Calculated properties

| Crystal | Symmetry | Theory | Result |
|---|---|---|---|
| Cs₂Pb₂BrCl₅ | No. 139 | PBEsol | unit-cell volume 724.6 Å³; number of formula units Z 2; volume per atom 36.23 Å³ |
| Ti₂Si₂N₅ | No. 166 | r²SCAN+rVV10 | conventional cell volume (hexagonal axes) 270.0 Å³; number of formula units Z 3 |
| K₂PbCd₂Te₄ | No. 12 | HSE06 | conventional cell volume (18 atoms) 650.9 Å³; volume per atom 36.16 Å³ |
| elemental iron (Fe) | No. 166 | r2SCAN | unit cell volume (hexagonal axes, 9 atoms) 89.08 Å³ |
| GaBAs₂ | No. 8 | PET-OMAD-S (machine-learned potential) | volume of the unit cell 570.8 Å³; number of atoms in the cell 32 |
| IrAu2Zn5 | Fmmm | PBEsol | cell volume 462.2 Å³; number of atoms in the cell 32; volume per atom 14.44 Å³ |
| Ca₃VO₆ | No. 148 | r2SCAN | volume of the unit cell (hexagonal axes) 803.4 Å³; number of atoms in the cell 60; volume per atom 13.39 Å³ |
| Pt₇Sb | No. 225 | GFN1-xTB (tight binding) | cell volume (Z = 4) 507.1 Å³ |